Simulation summary

When AlV3O6 (R3) is calculated with HSE (remark: not the ground state), the unit-cell volume (hexagonal axes, 30 atoms) is 290.9 Å³.

When orthorhombic Zn5CdSiO8 (Immm) is calculated with SevenNet-0 (machine-learned potential), the unit-cell volume (30 atoms) is 330.2 Å³.

When Ge5Sn7 (P3m1) is calculated with MACE-MPA-0 (machine-learned potential), the unit-cell volume is 362.1 Å³ and the number of formula units Z is 1.

We ran GFN1-xTB (tight binding) on monoclinic W2Se3S (Pm) and found that its unit-cell volume (6 atoms) is 109.4 Å³.

When orthorhombic Cu3RhCo2Al6 (Cmmm) is calculated with PET-OMat-S (machine-learned potential), the unit-cell volume (24 atoms) is 305.2 Å³ and the volume per atom is 12.72 Å³.

We ran PET-OMat-S (machine-learned potential) on Pb3Ge13 (P3m1) and found that its unit-cell volume (Z = 1) is 439.0 Å³.

When Li5Y3 (Amm2) is calculated with HSE03 (remark: doubtful), the unit-cell volume (16 atoms) is 408.2 Å³ and the volume per atom is 25.52 Å³.

When rhombohedral BFO (R-3c) is calculated with SevenNet-0 (machine-learned potential), the unit-cell volume (hexagonal axes, 30 atoms) is 366.9 Å³ and the volume per atom is 12.23 Å³.